Calculated properties

At the r2SCAN level, FrK4Br5 (space group Immm) shows a min. optical phonon freq. at Γ (imag. as negative) of 21.50 cm-1.